First-principles data

- Cu2AgZn2Al2 (C2/m): r2SCAN energy above the convex hull 112 meV/atom, cohesive energy of the solid 3.02 eV/atom, electronic density of states at the Fermi level N(EF) 0.28 per eV per atom, γ_bare 4.62 mJ/(mol K²), crystallographic density Dx 7.13 g/cm³